Crystal; Symmetry; Method; Remark; Result
Li2CuO2(O2); P2/m, #10; PBE; -; unit cell volume (Z = 4) 271.9 Å³
FeNi9Zn2; P4/mmm; PET-OMat-S (machine-learned potential); -; cell volume V (Z = 1) 134.6 Å³
Ca3Ti2O7; Imm2; PBEsol; -; conventional cell volume (Z = 2) 287.7 Å³
ZrTa2SiC2; P63mc; r2SCAN; -; "conventional cell volume 162.5 Å³; number of formula units Z 2"
MoRu; P-6m2, #187; PBE; -; "volume of the unit cell (2 atoms) 29.84 Å³; volume per atom 14.92 Å³"
Cr4Te5Se3; R3, #146; HSE06; -; "cell volume (hexagonal axes) 828.4 Å³; number of formula units Z 3"
In2Ga8As5Sb5; Cm, #8; PET-OMat-S (machine-learned potential); -; unit cell volume (40 atoms) 1122 Å³
ScPaI6; C2/m, #12; r2SCAN+rVV10; -; "conventional cell volume 647.7 Å³; number of atoms in the cell 16; volume per atom 40.48 Å³"
BaZnO2; P3121, #152; r2SCAN+rVV10; -; "cell volume 199.0 Å³; number of atoms in the cell 12"
Sr8Mn2As2O7; R-3m, #166; r2SCAN; -; conventional cell volume (hexagonal axes, Z = 3) 1055 Å³
LiCuS; P63/mmc, #194; r2SCAN; -; "volume of the unit cell 88.68 Å³; number of formula units Z 2; volume per atom 14.78 Å³"
Nb3C2O2; P-3m1, #164; r2SCAN; -; "unit-cell volume (7 atoms) 82.88 Å³; volume per atom 11.84 Å³"
CoV2O6; C2/m, #12; r2SCAN; -; "unit cell volume (18 atoms) 230.0 Å³; volume per atom 12.78 Å³"
beta-Ti3Au; -; r2SCAN0; -; unit cell volume (Z = 2) 130.7 Å³
Ga3AlPAs3; Amm2, #38; PET-MAD-S 1.6 (machine-learned potential); -; "unit cell volume 355.2 Å³; number of formula units Z 2"
Cs6RbSiAs7S15; P1, #1; r2SCAN+rVV10; -; "unit cell volume 946.2 Å³; number of atoms in the cell 30"
TiTa2W5In; P4/nmm; r2SCAN; -; "unit cell volume 310.5 Å³; number of atoms in the cell 18"
HfTiSe2Te2; P3m1, #156; vdW-DF3-opt2; -; "unit-cell volume 155.9 Å³; number of formula units Z 1"
WMo2; P-1, #2; EAM (force field); -; cell volume (Z = 2) 94.69 Å³
Ni2CuAl; P4/mmm; HISS; -; volume of the conventional unit cell (4 atoms) 44.68 Å³
KNbS2; P63/mmc, #194; r2SCAN; -; "cell volume V 161.4 Å³; number of atoms in the cell 8; volume per atom 20.18 Å³"
LiMgPdSn-type MnFeCoSi; -; r2SCAN+rVV10; -; "unit-cell volume 170.9 Å³; number of formula units Z 4; volume per atom 10.68 Å³"
CaPtGa2Sn; Fmm2, #42; PBEsol; -; conventional cell volume (Z = 4) 418.5 Å³
Co2Ni2PtSi3; Pm, #6; SevenNet-l3i5 (machine-learned potential); doubtful: it relaxed to a cell whose proportions differ from the given one's by over 8%; volume of the conventional unit cell (8 atoms) 102.0 Å³